Computed values

cubic Ir5NiS8 [F-43m]; DFT-r2SCAN; hull distance 80 meV atom⁻¹; crystal binding energy relative to isolated atoms 4.98 eV per atom; density of states at the Fermi level 0.55 per eV per atom; unrenormalized Sommerfeld coefficient γ_0 18.3 mJ/(mol K²); density ρ 9.10 g cm⁻³; formation energy E_f calculated with spin–orbit coupling (SOC) -0.412 eV per atom
tetragonal Fe5V [P4/mmm]; DFT-r2SCAN; hull distance 25 meV atom⁻¹; crystal binding energy relative to isolated atoms 4.73 eV per atom; density of states at the Fermi level 0.50 per eV per atom; unrenormalized Sommerfeld coefficient γ_0 7.08 mJ/(mol K²); density ρ 7.65 g cm⁻³